Computed values

Pb3ZrTi2O9 (Cm) by r2SCAN meta-GGA (remark: signs depend on the cell's orientation) → EO coefficient r23 9.29 pm/V, EO coefficient r51 -8.25 pm/V, EO coefficient r21 -5.09 pm/V, EO coefficient r31 1.58 pm/V
BaZn2Ti2O7 (Imm2, no. 44) by r2SCAN meta-GGA (remark: signs depend on the cell's orientation) → EO coefficient r51 13.0 pm/V, EO coefficient r42 7.03 pm/V, EO coefficient r23 4.38 pm/V, EO coefficient r13 4.06 pm/V, EO coefficient r33 -0.97 pm/V
MgCd2ZnSe4 (I-4, no. 82) by r2SCAN and r2SCAN+rVV10 (remark: signs depend on the cell's orientation) → EO coefficient r63 2.87 pm/V, EO coefficient r41 2.58 pm/V, EO coefficient r51 0.14 pm/V, EO coefficient r13 0.12 pm/V
CoAl3O6 (R3, no. 146) by r2SCAN and r2SCAN+U (remark: signs depend on the cell's orientation) → EO coefficient r33 -1.73 pm/V, EO coefficient r13 1.33 pm/V, EO coefficient r11 -0.74 pm/V, EO coefficient r22 0.67 pm/V, EO coefficient r41 0.44 pm/V, EO coefficient r51 0.02 pm/V
SiNF (Pmn21, no. 31) by r2SCAN and r2SCAN+rVV10 (remark: signs depend on the cell's orientation) → EO coefficient r13 0.95 pm/V, EO coefficient r51 0.72 pm/V, EO coefficient r23 0.12 pm/V, EO coefficient r42 -0.11 pm/V
Bi2ZnB2O7 (Pba2) by r2SCAN meta-GGA (remark: signs depend on the cell's orientation) → EO coefficient r23 1.52 pm/V, EO coefficient r33 1.39 pm/V, EO coefficient r51 1.34 pm/V, EO coefficient r13 0.80 pm/V, EO coefficient r42 0.50 pm/V
RbLiMoO4 (Cc) by r2SCAN meta-GGA (remark: signs depend on the cell's orientation) → EO coefficient r62 1.21 pm/V, EO coefficient r33 1.19 pm/V, EO coefficient r53 -0.99 pm/V, EO coefficient r31 -0.74 pm/V, EO coefficient r51 -0.72 pm/V, EO coefficient r23 -0.63 pm/V
Li3PS4 (Pmn21) by r2SCAN meta-GGA (remark: signs depend on the cell's orientation) → EO coefficient r42 -0.92 pm/V, EO coefficient r51 -0.75 pm/V, EO coefficient r13 -0.69 pm/V, EO coefficient r23 -0.68 pm/V, EO coefficient r33 0.56 pm/V
Sc3InS6 (R3, no. 146) by r2SCAN meta-GGA (remark: signs depend on the cell's orientation) → EO coefficient r33 0.99 pm/V, EO coefficient r51 0.82 pm/V, EO coefficient r22 -0.52 pm/V, EO coefficient r11 0.44 pm/V, EO coefficient r41 0.13 pm/V, EO coefficient r13 -0.04 pm/V
BaLaAlO4 (P212121, no. 19) by r2SCAN meta-GGA (remark: signs depend on the cell's orientation) → EO coefficient r63 1.01 pm/V, EO coefficient r52 0.95 pm/V, EO coefficient r41 0.76 pm/V
low-temperature argyrodite Li6AsS5I by r2SCAN meta-GGA (remark: signs depend on the cell's orientation) → EO coefficient r33 1.72 pm/V, EO coefficient r13 -1.35 pm/V, EO coefficient r21 1.33 pm/V, EO coefficient r11 -0.84 pm/V, EO coefficient r51 -0.70 pm/V, EO coefficient r62 0.68 pm/V
Tb3GaO6 (Cmc21, no. 36) by r2SCAN meta-GGA (remark: signs depend on the cell's orientation) → EO coefficient r33 1.93 pm/V, EO coefficient r23 -1.06 pm/V, EO coefficient r51 -1.01 pm/V, EO coefficient r13 -0.83 pm/V, EO coefficient r42 -0.69 pm/V